Calculated properties

Task: estimate the PET-OMAD-S (machine-learned potential) result for Sn₃Si₂GeC₆ in Cm.
Answer: unit cell volume 320.2 Å³ and number of atoms in the cell 24

Q: What does LDA give for AlInO3 in R3c?
A: The unit cell volume (hexagonal axes) is 298.7 Å³ and the number of atoms in the cell is 30.

Q: What does PET-OMat-S (machine-learned potential) give for InGa₄Al₃Sb₆As₂ in Pm?
A: The unit cell volume (16 atoms) is 466.3 Å³.

Q: What does r²SCAN give for HfPd₂Pt in P4/mmm?
A: The unit cell volume (4 atoms) is 63.48 Å³.

Task: estimate the PBE result for SnPbSi3CGe4 in Cm.
Answer: unit cell volume (20 atoms) 445.2 Å³

Q: What does r²SCAN give for TiW7 in Cmmm?
A: The unit cell volume is 254.7 Å³ and the number of formula units Z is 2.

Q: What does r²SCAN give for Mn₂Fe₃Ga₃ in Pmmm?
A: The unit cell volume (8 atoms) is 103.5 Å³ and the volume per atom is 12.94 Å³.

Task: estimate the PBEsol result for In₃Al₂SbAs₄ in Cm.
Answer: unit cell volume (20 atoms) 541.0 Å³

Q: What does Stillinger-Weber (force field) give for Zn₄Te₃S in Cm?
A: The unit cell volume (16 atoms) is 417.5 Å³.

Q: What does r2SCANh give for Zn₁₆HfTi₇O₃₂ in C2?
A: The unit cell volume (112 atoms) is 1212 Å³.

Q: What does MACE-MPA-0 (machine-learned potential) give for monoclinic CoGe?
A: The unit cell volume is 211.6 Å³ and the number of atoms in the cell is 16.

Task: estimate the r2SCAN+rVV10 result for ZnIn2P2Te in Imm2.
Answer: unit cell volume 314.8 Å³ and number of atoms in the cell 12

Task: estimate the PBE result for Li2BaGa2 in I4/mmm.
Answer: unit cell volume 247.3 Å³, number of formula units Z 2 and volume per atom 24.73 Å³

Task: estimate the r²SCAN result for NaYC₃ in Pmmn.
Answer: unit cell volume (10 atoms) 163.9 Å³ and volume per atom 16.39 Å³

Q: What does rigid-ion Morse (force field) give for TiSi₃O₈ in Immm?
A: The unit cell volume is 213.0 Å³ and the number of atoms in the cell is 24.

Task: estimate the r2SCAN+rVV10 result for C₇H₅Br₂NS in P2₁/c.
Answer: unit cell volume (Z = 4) 867.8 Å³

Q: What does rVV10 give for Ir₃Ga in Cmmm?
A: The unit cell volume (Z = 2) is 120.1 Å³.

Task: estimate the r2SCAN-L result for PbCuAsS₃ in Pmn2₁.
Answer: unit cell volume (24 atoms) 557.3 Å³

Task: estimate the r²SCAN result for LaBiO₃ in R3c.
Answer: unit cell volume (hexagonal axes, 30 atoms) 513.9 Å³

Task: estimate the r2SCAN+U result for Li5Mn9TiO20 in P-1.
Answer: unit cell volume 712.6 Å³ and number of formula units Z 2

Task: estimate the LDA result for D019 Ni₃Sn.
Answer: unit cell volume (Z = 2) 96.32 Å³

Task: estimate the PET-OMat-S (machine-learned potential) result for Au3Ge in P63/mmc.
Answer: unit cell volume 146.0 Å³, number of formula units Z 2 and volume per atom 18.25 Å³

Q: What does vdW-DF-C09 give for InBSbAs in R3m?
A: The unit cell volume (hexagonal axes) is 256.2 Å³, the number of formula units Z is 3 and the volume per atom is 21.35 Å³.

Task: estimate the r²SCAN result for BaSr2CaNi in P4/mmm.
Answer: unit cell volume 218.7 Å³ and number of formula units Z 1

Q: What does revPBE give for CrOCl in Pmmn (remark: it relaxed far from the starting structure)?
A: The unit cell volume is 128.0 Å³ and the number of formula units Z is 2.

Q: What does GFN1-xTB (tight binding) give for FeCoNi2Si8 in Cm?
A: The unit cell volume (24 atoms) is 343.0 Å³.

Q: What does rigid-ion Morse (force field) give for Zn₂GeO₄ in Cmmm?
A: The unit cell volume (Z = 2) is 145.8 Å³.

Q: What does PBEsol give for AgGaTe₂ in R3m?
A: The unit cell volume (hexagonal axes, 12 atoms) is 364.7 Å³.

Task: estimate the r²SCAN result for La₂C₂I in C2/c.
Answer: unit cell volume 487.6 Å³ and number of formula units Z 4

Q: What does LDA give for FeB-type ZrGe?
A: The unit cell volume (Z = 4) is 143.0 Å³.

Task: estimate the rVV10 result for D022 TaPd₃ in I4/mmm.
Answer: unit cell volume (Z = 2) 127.3 Å³

Q: What does PET-OMAD-S (machine-learned potential) give for B₄AlSb₅ in Imm2?
A: The unit cell volume (Z = 2) is 394.0 Å³.